{"formula": "orthorhombic Li₂NaAs", "sg": "Pnma", "xc": "r2SCAN", "unit-cell volume [Å³]": 312.8, "number of formula units Z": 4}
{"formula": "cubic Al₂FeMn", "sg": "Fm-3m", "xc": "MS1", "unit-cell volume (16 atoms) [Å³]": 213.9}
{"formula": "Ga3PSb2", "sg": "P3m1", "xc": "PET-OMat-S (machine-learned potential)", "unit-cell volume [Å³]": 161.4, "number of formula units Z": 1}
{"formula": "tetragonal InCa₄", "sg": "I4/m", "xc": "HSE06", "unit-cell volume [Å³]": 377.1, "number of formula units Z": 2}
{"formula": "rhombohedral lithium bismuthate", "sg": "R-3c", "xc": "MACE-MPA-0 (machine-learned potential)", "unit-cell volume (hexagonal axes) [Å³]": 374.8, "number of atoms in the cell": 30, "volume per atom [Å³]": 12.49}
{"formula": "monoclinic Be₂Ge₂As₃P", "sg": "C2", "xc": "r2SCAN", "unit-cell volume (16 atoms) [Å³]": 306.6}
{"formula": "tetragonal RhTi", "xc": "optB88-vdW", "unit-cell volume [Å³]": 29.76, "number of formula units Z": 1}
{"formula": "Li12Cu10Te11", "sg": "P1", "xc": "r2SCAN+rVV10", "unit-cell volume [Å³]": 618.8, "number of formula units Z": 1, "volume per atom [Å³]": 18.75}
{"formula": "Ca3Sn2PbTe6", "sg": "C2/m", "xc": "r2SCAN", "unit-cell volume (24 atoms) [Å³]": 791.4}
{"formula": "rhombohedral Co₄Ge₃Sb₆Se₃", "sg": "R-3", "xc": "r2SCAN", "unit-cell volume (hexagonal axes) [Å³]": 1998, "number of formula units Z": 6}
{"formula": "hexagonal Ir₃LuB₂", "sg": "P6/mmm", "xc": "PET-OMat-S (machine-learned potential)", "unit-cell volume (6 atoms) [Å³]": 80.16}
{"formula": "orthorhombic Pt₄TiZr₂Si₄", "sg": "Immm", "xc": "SCAN+rVV10", "unit-cell volume (22 atoms) [Å³]": 343.5}